Computed values

- TiNb(PO4)3 (R3c): r²SCAN maximum squared thickness-shear coupling factor 0.1 %, maximum e31,f 0.09 C m⁻², largest piezoelectric energy harvesting (PEH) figure of merit 0.08 GPa